First-principles data

A native O interstitial (Oᵢ) in orthorhombic Lu₃B₅O₁₂ [Pmna, #53] (Δμ at the growth limit of lowest defect ΔH_f) was studied in r2SCAN with HSE06 band edges, where its E_f(q = +2, E_F = E_VBM) equals 1.69 eV, its E_f(q = +1, E_F = E_VBM) equals 2.33 eV, its E_f(q = 0, E_F = E_VBM) equals 3.44 eV, its E_f(q = -1, E_F = E_VBM) equals 6.89 eV and its E_f(q = -2, E_F = E_VBM) equals 10.94 eV. Ho on Ca's site in CaLaGa3S7 [P21] (in the growth that favours it most) was studied in r2SCAN with HSE06 band edges, where its E_f(q = +1, E_F = E_VBM) equals -1.46 eV, its E_f(q = 0, E_F = E_VBM) equals 1.59 eV and its E_f(q = -1, E_F = E_VBM) equals 3.96 eV. Within r2SCAN+rVV10 with HSE06 band edges, Sb vacancy in Ga4Sb3As [P-43m] (in the growth that favours it most) is found to have an E_f(q = +3, E_F = E_VBM) of 3.40 eV, an E_f(q = +2, E_F = E_VBM) of 3.23 eV, an E_f(q = +1, E_F = E_VBM) of 2.66 eV, an E_f(q = -1, E_F = E_VBM) of 2.97 eV, an E_f(q = -2, E_F = E_VBM) of 3.83 eV and an E_f(q = -3, E_F = E_VBM) of 4.54 eV. A Li dopant on a Zn site (Li_{Zn}) in kesterite-type Ag₂ZnGeS₄ (Δμ at the growth limit of lowest defect ΔH_f) was studied in r2SCAN with HSE06 band edges, where its E_f(q = 0, E_F = E_VBM) equals 0.95 eV and its E_f(q = -1, E_F = E_VBM) equals 1.03 eV. Within r2SCAN+rVV10 with HSE06 band edges, a Se-site vacancy (V_{Se}) in bulk Janus 2H-MoSeS (Δμ at the growth limit of lowest defect ΔH_f) is found to have an E_f(q = 0, E_F = E_VBM) of 1.69 eV, an E_f(q = -1, E_F = E_VBM) of 2.58 eV and an E_f(q = -2, E_F = E_VBM) of 4.12 eV. An Ag-site vacancy (V_{Ag}) in orthorhombic Ag₂SnSe₃ (silver tin selenide) [Imm2, #44] (Δμ at the growth limit of lowest defect ΔH_f) was studied in r2SCAN+rVV10 with HSE06 band edges, where its E_f(q = 0, E_F = E_VBM) equals 0.45 eV and its E_f(q = -1, E_F = E_VBM) equals 0.53 eV. A Ge-site vacancy (V_{Ge}) in α-Ge₃N₄ (Wyckoff position 6c at (0.09, 0.83, 0.3), chemical potentials set by the host's decomposition phases) was studied in r2SCAN with HSE06 band edges (remark: further charges may be stable), where its E_f(q = +2, E_F = E_VBM) equals 4.65 eV, its E_f(q = +1, E_F = E_VBM) equals 5.68 eV, its E_f(q = 0, E_F = E_VBM) equals 6.55 eV, its E_f(q = -1, E_F = E_VBM) equals 9.20 eV, its E_f(q = -2, E_F = E_VBM) equals 12.00 eV and its E_f(q = -3, E_F = E_VBM) equals 14.90 eV. Within r2SCAN with HSE06 band edges, a P-site vacancy (V_{P}) in chalcopyrite ZnGeP₂ (Δμ at the growth limit of lowest defect ΔH_f) (remark: further charges may be stable) is found to have an E_f(q = 0, E_F = E_VBM) of 1.81 eV and an E_f(q = -1, E_F = E_VBM) of 2.71 eV. Within r2SCAN with HSE06 band edges, an Ag-site vacancy (V_{Ag}) in triclinic YAg₂GaS₄ (yttrium silver gallium sulfide) [P1, #1] (under growth conditions most conducive to the defect, on the 1a site at (0.22, 0.94, 0.44)) (remark: further charges may be stable) is found to have an E_f(q = +1, E_F = E_VBM) of 1.02 eV, an E_f(q = 0, E_F = E_VBM) of 0.44 eV and an E_f(q = -1, E_F = E_VBM) of 1.00 eV. Within r2SCAN+rVV10 with HSE06 band edges, an Al antisite on the Cu site (Al_{Cu}) in tetragonal CuAlTe₂ (copper aluminum telluride) [I4̄2d, #122] (Δμ at the growth limit of lowest defect ΔH_f) (remark: further charges may be stable) is found to have an E_f(q = +2, E_F = E_VBM) of -0.07 eV, an E_f(q = +1, E_F = E_VBM) of 1.33 eV, an E_f(q = 0, E_F = E_VBM) of 2.16 eV, an E_f(q = -1, E_F = E_VBM) of 4.40 eV, an E_f(q = -2, E_F = E_VBM) of 6.66 eV and an E_f(q = -3, E_F = E_VBM) of 9.02 eV. An In-site vacancy (V_{In}) in monoclinic Na₃Tm₂InSe₆ (sodium thulium indium selenide) [C2/m, #12] (Δμ at the growth limit of lowest defect ΔH_f) was studied in r2SCAN+rVV10 with HSE06 band edges (remark: further charges may be stable), where its E_f(q = +3, E_F = E_VBM) equals 1.00 eV, its E_f(q = +2, E_F = E_VBM) equals 1.19 eV, its E_f(q = +1, E_F = E_VBM) equals 1.43 eV, its E_f(q = -1, E_F = E_VBM) equals 3.34 eV, its E_f(q = -2, E_F = E_VBM) equals 3.89 eV and its E_f(q = -3, E_F = E_VBM) equals 5.12 eV. A S-site vacancy (V_{S}) in molybdenite (MoS₂) [P6₃/mmc, #194] (Δμ at the growth limit of lowest defect ΔH_f) was studied in r2SCAN+rVV10 with HSE06 band edges, where its E_f(q = 0, E_F = E_VBM) equals 1.57 eV, its E_f(q = -1, E_F = E_VBM) equals 2.53 eV and its E_f(q = -2, E_F = E_VBM) equals 4.18 eV. Within r2SCAN with HSE06 band edges, a native O interstitial (Oᵢ) in pre-perovskite PbTiO₃ (Δμ at the growth limit of lowest defect ΔH_f) (remark: further charges may be stable) is found to have an E_f(q = 0, E_F = E_VBM) of 1.60 eV and an E_f(q = -2, E_F = E_VBM) of 5.15 eV. A Eu dopant on a Li site (Eu_{Li}) in monoclinic LiAuF₄ (lithium gold fluoride) [C2/c, #15] (Δμ at the growth limit of lowest defect ΔH_f) was studied in r2SCAN with HSE06 band edges, where its E_f(q = +2, E_F = E_VBM) equals -1.59 eV and its E_f(q = +1, E_F = E_VBM) equals 0.07 eV. Interstitial H (Hᵢ) in perovskite LaTmO₃ (Δμ at the growth limit of lowest defect ΔH_f) was studied in r2SCAN with HSE06 band edges (remark: further charges may be stable), where its E_f(q = +1, E_F = E_VBM) equals -1.83 eV and its E_f(q = -1, E_F = E_VBM) equals 5.62 eV. Within r2SCAN with HSE06 band edges, Zr on Y's site in YBS3O12 [C2/c] (in the growth that favours it most) is found to have an E_f(q = +1, E_F = E_VBM) of -2.17 eV, an E_f(q = 0, E_F = E_VBM) of 2.38 eV and an E_f(q = -1, E_F = E_VBM) of 9.79 eV. A Re dopant on a W site (Re_{W}) in hexagonal W₃Se₄S₂ [P6̄m2, #187] (2h (1/3, 2/3, z) site with z = 0.32, growth conditions minimizing the defect formation energy) was studied in r2SCAN+rVV10 with HSE06 band edges (remark: The perfect crystal gains by a distortion that a defect or a carrier set off in another calculation, so it is probably unstable at 0 K, and these numbers are for the undistorted form), where its E_f(q = +1, E_F = E_VBM) equals -0.19 eV and its E_f(q = 0, E_F = E_VBM) equals 0.82 eV. Within r2SCAN with HSE06 band edges, a native Ba interstitial (Baᵢ) in orthorhombic ordered Ba₁.₅Ca₀.₅Si [Ibam, #72] (Δμ at the growth limit of lowest defect ΔH_f) (remark: further charges may be stable) is found to have an E_f(q = +2, E_F = E_VBM) of 0.32 eV, an E_f(q = +1, E_F = E_VBM) of 0.65 eV and an E_f(q = 0, E_F = E_VBM) of 0.99 eV. Within r2SCAN with HSE06 band edges, a C dopant on an O site (C_{O}) in powellite (CaMoO₄) (Δμ at the growth limit of lowest defect ΔH_f) (remark: further charges may be stable) is found to have an E_f(q = +4, E_F = E_VBM) of -5.67 eV, an E_f(q = +3, E_F = E_VBM) of -3.33 eV, an E_f(q = +2, E_F = E_VBM) of -1.25 eV, an E_f(q = +1, E_F = E_VBM) of 1.51 eV, an E_f(q = 0, E_F = E_VBM) of 4.68 eV and an E_f(q = -1, E_F = E_VBM) of 8.25 eV. Within r2SCAN with HSE06 band edges, Sb on Ge's site in orthorhombic ZnGeN2 [Pna21] (in equilibrium with the phases into which the crystal would decompose) (remark: further charges may be stable) is found to have an E_f(q = +1, E_F = E_VBM) of 0.48 eV. An O-site vacancy (V_{O}) in tetragonal ZnTa₂O₆ (zinc tantalum oxide) [P4₂/mnm, #136] (Wyckoff position 4f (0.31, 0.31, 0), growth conditions most favorable for the defect) was studied in r2SCAN with HSE06 band edges (remark: further charges may be stable), where its E_f(q = +2, E_F = E_VBM) equals -4.39 eV, its E_f(q = +1, E_F = E_VBM) equals -0.65 eV and its E_f(q = 0, E_F = E_VBM) equals 2.30 eV. Within r2SCAN with HSE06 band edges, a Ti dopant on a Ta site (Ti_{Ta}) in M-type LuTaO₄ [C2/c, #15] (Δμ at the growth limit of lowest defect ΔH_f) is found to have an E_f(q = +1, E_F = E_VBM) of 0.96 eV, an E_f(q = 0, E_F = E_VBM) of 1.55 eV, an E_f(q = -1, E_F = E_VBM) of 2.58 eV and an E_f(q = -2, E_F = E_VBM) of 7.77 eV. Within r2SCAN with HSE06 band edges, C on O's site in Pb(OH)I [Pnma] (in equilibrium with the phases into which the crystal would decompose) is found to have an E_f(q = +2, E_F = E_VBM) of 1.87 eV, an E_f(q = +1, E_F = E_VBM) of 3.42 eV, an E_f(q = 0, E_F = E_VBM) of 5.24 eV and an E_f(q = -1, E_F = E_VBM) of 7.05 eV. Within r2SCAN+rVV10 with HSE06 band edges, a N dopant on a S site (N_{S}) in orthorhombic Ta₂Sb₂S₇ [Imm2, #44] (Wyckoff position 4d (0, 0.11, 0.85), growth conditions most favorable for the defect) (remark: further charges may be stable) is found to have an E_f(q = 0, E_F = E_VBM) of 1.51 eV and an E_f(q = -1, E_F = E_VBM) of 1.60 eV.